DFT results

crystal	space group	theory	remark	total spin moment per formula unit [μB]
Pd4PbGeAs2	Imm2, #44	r2SCAN+rVV10	-	0.00
NaGdNiH6	F-43m	r²SCAN	-	0.00
TaIr	Cmcm	r²SCAN	-	0.00
Zr5FeZn4	P4/mmm, #123	PBEsol+SOC	other calculations of this phase find no net moment	0.52
Nb2MoO7	C2/c, #15	r2SCAN+rVV10	the magnetic order is undecided	2.0
Sc2MnRh3	P-3m1, #164	GGA-PBEsol	-	4.47
SrCdBi2	P4/nmm, #129	r2SCAN+rVV10	-	0.00
Li2SrMg(PO4)2	P-3, #147	r²SCAN	-	0.00
SrMg2TeO6	C2/m, #12	r²SCAN	-	0.00
K2CuVS4	Fddd	r²SCAN	-	0.00
MgCd3S4	P-43m, #215	HSE	-	0.00
CaTa2F12	R-3, #148	r2SCAN+rVV10	-	0.00
KNaMg2Si4O10F2	C2/m, #12	GGA-PBEsol	-	0.00
SmTlS2	R-3m, #166	r²SCAN	other calculations of this phase find no net moment	5.04
AgBi2RuO6	R3, #146	r²SCAN	-	0.00
Pd3VTe4	P-43m	r2SCAN+rVV10	-	1.62
MnBi2P2I2	R-3m, #166	LDA (VWN)	another spin order may be lower	4.84
SrZn2TiTaN5	Cc, #9	HSE	-	0.00
PdPtBe4	Pmn21, #31	r²SCAN	-	0.00
LiBaMgAuAs2	C2/m, #12	GGA-PBE	-	0.00
Co2Ni	I4/mmm, #139	optPBE-vdW	-	3.76
Nb2VAu	Ama2, #40	r²SCAN	-	1.36
CuZnP2O7	C2/m	r²SCAN	not the ground state	1.00
Mn2AuIn	P4/mmm	GGA-PBE	-	0.00
BaPbCrNbO6	F-43m, #216	GGA-PBEsol	another spin order may be lower	3.0
TlBiMoO6	Cm	r2SCAN+U	-	0.00
YMnAs2	P4/nmm, #129	GGA-PBEsol	another spin order may be lower	1.88
Bi2FeTe5	P1	r2SCAN+rVV10	-	0.00
MgPd2Si2	I4/mmm, #139	r²SCAN	-	0.00
Ag2SnSe2S	Cmc21	r²SCAN	-	0.00
Sr16Nb8PO24N7	P2/m, #10	r²SCAN	-	0.00
Cs2RbAgGe9	P4, #75	r²SCAN	-	0.00